Simulation summary

NaTlMnCl₄ (#11)
functional: r2SCAN+U+rVV10
paramagnetic Curie temperature θ_p: -6.8 K

LiMoO₂ (#12)
functional: r2SCAN
paramagnetic Curie temperature θ_p: -2170 K

Gd₂H₂Br₃Cl (#156)
functional: r2SCAN+rVV10
paramagnetic Curie temperature θ_p: -18 K

MnScInTe3 (Pnma)
functional: r2SCAN
paramagnetic Curie temperature θ_p: -812 K